DFT results

formula	symmetry	functional	result
Zn5HgS4Se2	P3m1, #156	PBEsol	volume of the conventional unit cell 255.4 Å³; number of formula units Z 1
PdAu4SnAs2	Immm, #71	PET-MAD-S 1.6 (machine-learned potential)	conventional cell volume 310.1 Å³; number of atoms in the cell 16